DD-RSH-CAM predicts that BaTe (P63/mmc) has a theoretical E_g (direct) of 2.691 eV.